Computed values

crystal, symmetry, functional, undoped electrical conductivity over relaxation time at 600 K [×10¹⁸ per Ω m s], undoped electrical conductivity over relaxation time at 900 K [×10¹⁸ per Ω m s]
hexagonal ordered WSe1.5S0.5, P-6m2, HSE06 with spin–orbit coupling, 0.0037, 0.072